Simulation summary

Compound	Space group	Theory	n$_{max}$ − n$_{min}$	Refractive index
CsTe$_{2}$O$_{6}$	R$\bar{3}$m, rhombohedral	r2SCAN, of the electrons alone, at long wavelengths	0.439	2.416